First-principles data

## Cd3S5Zn2 [Cm]
Stillinger-Weber (force field) results
unit cell volume: 453.8 Å³
number of formula units Z: 2